Computed values

Cu2 S3 Si1 (space group Cmc2$_{1}$, no. 36), Al replacing Si / r2SCAN with HSE06 band edges / (0/−1) defect level above the top of the valence band 0.12 eV / (0/−1) defect level below the bottom of the conduction band 2.27 eV